Computed values

Ge$_3$Se$_4$ [C2/m]
functional: r²SCAN
E$_{hull}$: 133 meV per atom
cohesive energy: 3.25 eV atom⁻¹
density of states at the Fermi level: 0.33 per eV per atom
γ$_{band}$: 5.46 mJ/(mol K²)
theoretical density: 5.50 g/cc

iron gallium germanide FeGaGe [Fddd], (010) surface, 4.3 Å thin film
functional: PBEsol+DMFT
Sommerfeld constant: 59.34 mJ/(mol K²)

Ni$_8$As$_2$P [C2/m]
functional: PBEsol+DMFT
Sommerfeld constant: 14.27 mJ/(mol K²)

amorphous Zr-Ba-O (cation ratio Zr:Ba = 62:38)
functional: r²SCAN+rVV10
remark: a learned potential made the glass
vibrational entropy at room temperature: 2.84 k_B per atom
zero-point energy: 58.8 meV per atom

strontium cobalt palladium arsenide SrCoPdAs$_2$ [I-4m2]
functional: r²SCAN
E$_{hull}$: 63 meV per atom
cohesive energy: 3.95 eV atom⁻¹
density of states at the Fermi level: 0.48 per eV per atom
γ$_{band}$: 5.65 mJ/(mol K²)
theoretical density: 6.81 g/cc

La2Ir2Ga [C2/c]
functional: r²SCAN
E$_{hull}$: 0.0 meV per atom
cohesive energy: 5.84 eV atom⁻¹
density of states at the Fermi level: 0.44 per eV per atom
γ$_{band}$: 5.15 mJ/(mol K²)
theoretical density: 10.95 g/cc
formation enthalpy with spin-orbit coupling: -0.839 eV atom⁻¹

copper molybdenum chloride Cu$_3$MoCl$_9$ [Cc]
functional: r²SCAN+rVV10
E$_{hull}$: 94 meV per atom
cohesive energy: 3.18 eV atom⁻¹
density of states at the Fermi level: 0.30 per eV per atom
γ$_{band}$: 9.1 mJ/(mol K²)
theoretical density: 3.11 g/cc

titanium zirconium oxide Ti$_2$Zr$_2$O [P4/mmm], biaxially strained by +0.8% in the (110) plane
functional: PBEsol+DMFT
Sommerfeld constant: 15.625 mJ/(mol K²)

MgTeO4 [P21/c]
functional: r²SCAN
heat capacity at 50 K and constant volume: 8.4 J/(mol K)
heat capacity at 100 K and constant volume: 34.8 J/(mol K)
heat capacity at 200 K and constant volume: 79.8 J/(mol K)
heat capacity at 298 K and constant volume: 106.8 J/(mol K)
heat capacity at 600 K and constant volume: 135.6 J/(mol K)
heat capacity at 1000 K and constant volume: 144.6 J/(mol K)

La2GeSe [P4/mmm]
functional: r²SCAN+rVV10
E$_{hull}$: 0.0 meV per atom
cohesive energy: 5.50 eV atom⁻¹
density of states at the Fermi level: 0.23 per eV per atom
γ$_{band}$: 2.16 mJ/(mol K²)
theoretical density: 6.09 g/cc

aluminum niobium oxide AlNbO$_3$ [Pmn2$_1$]
functional: r²SCAN, quasi-harmonic to first order, at constant pressure, with the electrons' part, if any
C$_P$ (r²SCAN, T = 300 K): 85.0 J/(mol K)

TiFe$_4$In intermetallic [F-43m], biaxially strained by +1.6% in the (111) plane
functional: PBEsol+DMFT
Sommerfeld constant: 67.38 mJ/(mol K²)

Ti$_4$MnPd$_3$ intermetallic [P4/mmm]
functional: PBEsol+DMFT
Sommerfeld constant: 27.456 mJ/(mol K²)

Ba2AuSe [Cmcm]
functional: r²SCAN+rVV10
E$_{hull}$: 56 meV per atom
cohesive energy: 4.26 eV atom⁻¹
density of states at the Fermi level: 0.66 per eV per atom
γ$_{band}$: 6.20 mJ/(mol K²)
theoretical density: 6.56 g/cc
formation enthalpy with spin-orbit coupling: -1.518 eV atom⁻¹

V$_5$Cr$_4$Rh intermetallic [P4/mmm]
functional: r²SCAN
E$_{hull}$: 63 meV per atom
cohesive energy: 4.37 eV atom⁻¹
density of states at the Fermi level: 0.74 per eV per atom
γ$_{band}$: 17.4 mJ/(mol K²)
theoretical density: 7.31 g/cc

calcium silver fluoride CaAg$_4$F$_7$ [P-1]
functional: r²SCAN
E$_{hull}$: 88 meV per atom
cohesive energy: 3.53 eV atom⁻¹
density of states at the Fermi level: 0.09 per eV per atom
γ$_{band}$: 2.4 mJ/(mol K²)
theoretical density: 5.41 g/cc

Sr2IrPd3As4 [P-4m2]
functional: r²SCAN
E$_{hull}$: 96 meV per atom
cohesive energy: 4.20 eV atom⁻¹
density of states at the Fermi level: 0.59 per eV per atom
γ$_{band}$: 14.0 mJ/(mol K²)
theoretical density: 8.31 g/cc
formation enthalpy with spin-orbit coupling: -0.752 eV atom⁻¹

Co2Ag2Cu3 [R3m], at 3 GPa
functional: PBEsol+DMFT
Sommerfeld constant: 84.91 mJ/(mol K²)

ordered Zr$_{0.5}$Ti$_{0.5}$SeTe [P3m1], 1.5 GPa
functional: PBEsol+DMFT
Sommerfeld constant: 2.355 mJ/(mol K²)

Ni$_4$Pd$_5$Pt$_2$ intermetallic [C2/m]
functional: r²SCAN
E$_{hull}$: 41 meV per atom
cohesive energy: 4.61 eV atom⁻¹
density of states at the Fermi level: 0.77 per eV per atom
γ$_{band}$: 19.9 mJ/(mol K²)
theoretical density: 12.79 g/cc
formation enthalpy with spin-orbit coupling: -0.018 eV atom⁻¹

silver tantalum oxide Ag$_2$Ta$_2$O$_7$ [Fd-3m]
functional: r²SCAN
E$_{hull}$: 72 meV per atom
cohesive energy: 5.74 eV atom⁻¹
density of states at the Fermi level: 0.31 per eV per atom
γ$_{band}$: 8.1 mJ/(mol K²)
theoretical density: 8.15 g/cc
formation enthalpy with spin-orbit coupling: -1.964 eV atom⁻¹

CoNi$_2$Al$_2$ intermetallic [I4/mmm], (001) surface, 7.2 Å thin film
functional: PBEsol+DMFT
Sommerfeld constant: 11.375 mJ/(mol K²)

calcium cobalt nitride CaCoN$_3$ [C2/m]
functional: r²SCAN
phonon contribution to the entropy (T = 50 K): 8.5 J/(mol K)
phonon contribution to the entropy (T = 100 K): 29.5 J/(mol K)
phonon contribution to the entropy (T = 200 K): 71.0 J/(mol K)
phonon contribution to the entropy (T = 298 K): 104.5 J/(mol K)
phonon contribution to the entropy (T = 600 K): 176.5 J/(mol K)
phonon contribution to the entropy (T = 1000 K): 235.0 J/(mol K)

strontium tin iridium oxide Sr$_2$SnIrO$_6$ [P2$_1$/c]
functional: r²SCAN
heat capacity at 50 K and constant volume: 37 J/(mol K)
heat capacity at 100 K and constant volume: 97 J/(mol K)
heat capacity at 200 K and constant volume: 169 J/(mol K)
heat capacity at 298 K and constant volume: 203 J/(mol K)
heat capacity at 600 K and constant volume: 235 J/(mol K)
heat capacity at 1000 K and constant volume: 244 J/(mol K)